r²SCAN predicts that niobium-doped WSe₂ with a dopant concentration of 10^17.1 cm⁻³, annealed at 425 °C after growth at 600 °C, an anion share of 0.3 and a hydrogen partial pressure of 10^−3.5 bar (remark: in holes, at the solubility limit) has a log₁₀ of the upper limit on doping in cm⁻³ of 20.68. HSE (33% exact exchange) defect energies in mass action gives SnO:Na ([Na] = 10^19.05 cm⁻³, growth temperature 545 °C, anion share 1) (remark: in holes, at the solubility limit) a log₁₀ of the upper limit on doping in cm⁻³ of 19.20.